Simulation summary

SCAN run on WTa [Cmme] finished: calculated energy band gap = 0.00 eV
DFT (r2SCAN) run on NASICON-type KSn2P3O12, calculated at 600 K finished: phonon frequency below which 50% of the heat is carried = 46 cm⁻¹, phonon frequency below which 90% of the heat is carried = 259 cm⁻¹
r2SCAN+rVV10 run on Pb2TeBr2 [No. 166] finished: lowest ω_opt(Γ) (< 0 if imaginary) = 41.01 cm⁻¹
r2SCAN+U+rVV10 run on VInCs2Br6 [No. 225] finished: average QTAIM atomic volume of Cs = 40.9 Å³, average QTAIM atomic volume of In = 25.2 Å³, average QTAIM atomic volume of V = 10.4 Å³, average QTAIM atomic volume of Br = 38.4 Å³
DFT (r2SCAN) run on Ga3Pd4NiSr2 [No. 115] finished: g(EF) = 0.59 per eV per atom
r2SCAN+U run on CrCa2SrF8 [No. 47] finished: Sr-site Vzz = 1.71 ×10²¹ V/m², Sr-site field-gradient asymmetry parameter = 0.65, magnitude of the Sr quadrupole coupling constant = 12.6 MHz, frequency of the uppermost Sr NQR line = 2.02 MHz, Ca-site Vzz = 2.50 ×10²¹ V/m², Ca-site field-gradient asymmetry parameter = 0.78
HSE06 + SOC run on BaHfF6 [Cmme], holes finished: thermopower at 300 K for a doping level of 1e+18 cm⁻³ = 673 uV/K, thermopower at 300 K for a doping level of 1e+19 cm⁻³ = 476 uV/K, thermopower at 300 K for a doping level of 1e+20 cm⁻³ = 284 uV/K, thermopower at 300 K for a doping level of 1e+21 cm⁻³ = 123 uV/K
HSE06, on the structure from r2SCAN, of the electrons alone, at long wavelengths run on calcium magnesium nitride (CaMg2N2) [No. 164] finished: HSE06 birefringence = 0.092, refractive index n (HSE06) = 2.222
r2SCAN with HSE06 band edges run on YWN3 [C2/c], C on N's site, site 8f at 0.14 0.5 0.44 (remark: further charges may be stable) finished: (1−/3+) CTL above the VBM = 1.32 eV, (1−/3+) CTL below the CBM = 2.05 eV
r2SCAN+rVV10 run on C4H12N2NiO6S2 [No. 14] finished: max. phonon frequency = 3498 cm⁻¹, highest longitudinal-optic mode frequency at the Brillouin zone centre = 3498 cm⁻¹, ⟨ωph⟩ = 1108 cm⁻¹, Debye temperature θD from the average phonon frequency = 2126 K, largest phonon band gap = 1388 cm⁻¹, vibrational zero-point energy = 206.1 meV/atom
DFT (r2SCAN) run on SrNa2Si4 [No. 121] finished: cell volume per atom = 25.6 Å3/atom
r2SCAN+rVV10 run on KTbS2(10-14)/Cs2HgO2(101) junction, lattice match 2 finished: work of separation per unit area = 0.479 J m⁻², d_min (film–substrate) = 2.18 Å, interface dipole Δ = 2.58 eV
DFT (PBEsol) run on Zn6Gd2Ge3 [No. 189] finished: electronic DOS in a window of about ±0.4 eV centered on the Fermi energy = 0.504 states/eV per atom, electron spin polarization in an energy window around EF = -63.85 %, maximum local spin moment = 6.771 Bohr magnetons
DFT (r2SCAN) run on CsNbF6 [R-3] finished: constant-volume specific heat capacity at 298 K = 0.495 J/(g K)
r2SCAN+rVV10 run on C6O3N6 [No. 176] finished: mean atoms-in-molecules (AIM) charge on C = 0.76 e, mean atoms-in-molecules (AIM) charge on O = -1.20 e, mean atoms-in-molecules (AIM) charge on N = -0.16 e
DFT (PBEsol) run on ScPdP [P31m], neutral P vacancy (next to 6 Pd and 3 Sc), 27-atom cell, from the pure elements finished: ΔEf = 2.10 eV
HSE06 + SOC run on AuInS2 [P63/mmc], holes finished: thermopower at 600 K for a doping level of 1e+18 cm⁻³ = 723 uV/K, thermopower at 600 K for a doping level of 1e+19 cm⁻³ = 525 uV/K, thermopower at 600 K for a doping level of 1e+20 cm⁻³ = 327 uV/K, thermopower at 600 K for a doping level of 1e+21 cm⁻³ = 135 uV/K
DFT (r2SCAN) run on Nb2Eu4Na2K2O13 [No. 15] finished: E_above_hull = 0.0 meV/atom, atomization energy per atom = 5.55 eV/atom, mass density = 5.47 g/cm³
DFT (r2SCAN) run on SnAgMg [No. 139] finished: Fermi-level density of states g(EF) in the presence of SOC = 0.32 per eV per atom
DFT (r2SCAN) run on magnesium tungstate (MgWO4) [No. 13], (11-1)-oriented surface, top layer O, then O and MgWO2 finished: perpendicular relaxation of the outermost oxygen atoms away from the slab's central plane = 0.44 Å
r2SCAN+rVV10 run on SnNa6Cl8 [No. 225] (remark: without LO-TO splitting) finished: highest Γ-point phonon frequency = 220 cm⁻¹
DFT (r2SCAN) run on Sc2BiO2 [No. 139] finished: Im ε_inter at ħω = 0.5 eV = 14, Im ε_inter at ħω = 0.75 eV = 2.7, Im ε_inter at ħω = 1 eV = 1.0, Im ε_inter at ħω = 1.25 eV = 0.47, Im ε_inter at ħω = 1.5 eV = 1.1, Im ε_inter at ħω = 2 eV = 3.9
hybrid DFT (HSE06) run on ordered CdS0.5Se0.5 [No. 59] finished: calculated smallest direct gap = 0.805 eV
DFT (r2SCAN) run on Al2Pt2Ba [No. 139] finished: magnetization M = 0.00 μ_B/atom
r2SCAN+U run on AgCrO2 [P2/c] finished: constant-volume specific heat capacity at 298 K = 0.397 J/(g K)
hybrid DFT (HSE06) run on Zn2Pt2Ba [No. 139], P = 3 GPa finished: lowest ω_opt(Γ) (< 0 if imaginary) = 63.55 cm⁻¹
DFT (PBEsol) run on Hg5S2Se2Te [R3m] finished: lowest ω_opt(Γ) (< 0 if imaginary) = 14.82 cm⁻¹
r2SCAN+rVV10 run on CdIn4P4Se [R3m], self-trapped electron (remark: no self-trapped carrier was found) finished: energy gain of the trapped state over the delocalized state = 0.00 eV
DFT (r2SCAN) run on Y3PtAg2In3 [P-62m] finished: Im ε_inter at ħω = 3 eV = 10, Im ε_inter at ħω = 5 eV = 7.6
HSE06 + SOC run on W3Te2Se4 [No. 187] finished: intrinsic Seebeck coefficient at 600 K = -282 uV/K, intrinsic Seebeck coefficient at 900 K = -268 uV/K
r2SCAN with HSE06 band edges run on MgNa4TeO6 [No. 5], Ca_Na defect, 2a (0, 0.32, 0), allowed μi giving the lowest defect ΔHf (remark: further charges may be stable) finished: formation energy at the VBM for charge state +1 = -2.45 eV, formation energy at the VBM for charge state -1 = 6.12 eV
r2SCAN+rVV10 run on amorphous Ga8Ge12Sb14Te66 (at.%) (remark: a learned potential made the glass) finished: specific heat capacity in the harmonic approximation at 100 K = 0.175 J/(g K), specific heat capacity in the harmonic approximation at 150 K = 0.195 J/(g K), specific heat capacity in the harmonic approximation at 200 K = 0.204 J/(g K), specific heat capacity in the harmonic approximation at 250 K = 0.208 J/(g K), specific heat capacity in the harmonic approximation at 300 K = 0.210 J/(g K), specific heat capacity in the harmonic approximation at 400 K = 0.213 J/(g K)